Computed values

Formula, Space group, Functional, Result
PdCo2Si6, P-3m1, DFT (r2SCAN), volume of the conventional unit cell (Z = 1) 121.7 Å³; volume per atom 13.52 Å³
Ti2AlC MAX phase, P6_3/mmc, PW91, unit cell volume 111.9 Å³; number of formula units Z 2
Dy5Ni2Bi, I4/mcm, DFT (PBE), cell volume 799.0 Å³; number of atoms in the cell 32
In3Al3As4Sb2, Cm, DFT (r2SCAN), volume of the conventional unit cell 664.6 Å³; number of formula units Z 2; volume per atom 27.69 Å³
InAlSe3, R-3c, DFT (PBE), conventional cell volume (hexagonal axes) 707.4 Å³; number of atoms in the cell 30; volume per atom 23.58 Å³
CaAu12, I4/mmm, DFT (r2SCAN), cell volume (26 atoms) 499.2 Å³
HfSSe, C2/m, PET-MAD-S 1.6+D3(BJ) (machine-learned potential), unit cell volume 573.7 Å³; number of formula units Z 8
CdAl2S2O2, Imma, MACE-MPA-0 (machine-learned potential), conventional cell volume 405.8 Å³; number of formula units Z 4
PtPdSi2, R3m, PET-OMat-S (machine-learned potential), volume of the unit cell (hexagonal axes) 177.9 Å³; number of atoms in the cell 12
ZnSnP2, R3m, r2SCAN+rVV10, "volume of the unit cell (hexagonal axes, 12 atoms) 268.7 Å³; volume per atom 22.39 Å³"
YPt2Ni, P4/mmm, PET-OMat-S (machine-learned potential), volume of the conventional unit cell 66.21 Å³; number of formula units Z 1; volume per atom 16.55 Å³
Ba2NiGa, R3m, r2SCAN+rVV10, unit-cell volume (hexagonal axes) 421.3 Å³; number of formula units Z 3; volume per atom 35.11 Å³
SnAl2, Pnnm, DFT (PBE), conventional cell volume 143.5 Å³; number of atoms in the cell 6
TiTa3, Immm, DFT (r2SCAN), volume of the unit cell (Z = 2) 142.6 Å³
AlB2, P6/mmm, PET-OMAD-S (machine-learned potential), unit-cell volume 25.37 Å³; number of atoms in the cell 3
TaNb5Co4Ni2, Imm2, PET-OMat-S (machine-learned potential), unit cell volume 346.6 Å³; number of formula units Z 2; volume per atom 14.44 Å³
Y3Ga5, Fdd2, DFT (PBE), volume of the unit cell (64 atoms) 1444 Å³
SnMoS2Se2, Pm, r2SCAN+rVV10, unit-cell volume 132.5 Å³; number of formula units Z 1; volume per atom 22.08 Å³
CdSnO2, P4/mmm, DFT (PBE), cell volume (4 atoms) 60.72 Å³
Ag3CdIn, P2_1/m, DFT (r2SCAN), cell volume V (Z = 2) 189.0 Å³; volume per atom 18.90 Å³
InGa7N8, P3m1, DFT (LDA), volume of the conventional unit cell 185.0 Å³; number of atoms in the cell 16
LiTl2CuSiTe4, Cm, r2SCAN+rVV10, cell volume V (Z = 2) 503.5 Å³
Al15ZrW8O48, P1, hybrid DFT (HSE06), cell volume V 678.2 Å³; number of formula units Z 1
TlSbSi2Se6, C2/c, r2SCAN+rVV10, unit cell volume 1235 Å³; number of formula units Z 4; volume per atom 30.88 Å³
HgMoO4, P2/c, DFT (r2SCAN), volume of the unit cell (12 atoms) 157.2 Å³
Ga4AsN3, P-43m, SCAN, cell volume 110.5 Å³; number of atoms in the cell 8
HfVGe, Fmmm, MACE-MPA-0 (machine-learned potential), volume of the conventional unit cell (Z = 8) 399.6 Å³
BaMgBeP2, P3m1, DFT (r2SCAN), volume of the unit cell (Z = 1) 112.0 Å³; volume per atom 22.40 Å³
CeOs4B4, P42/nmc, DFT (r2SCAN), unit cell volume (18 atoms) 216.0 Å³
InGaAl4N6, Cm, DFT (PBE), unit cell volume (24 atoms) 279.4 Å³
Y3Co3Sn, Cmcm, MACE-MPA-0 (machine-learned potential), unit cell volume 563.9 Å³; number of atoms in the cell 28
PdCu2Sn4, R-3m, DFT (PBEsol), unit-cell volume (hexagonal axes) 420.9 Å³; number of atoms in the cell 21; volume per atom 20.04 Å³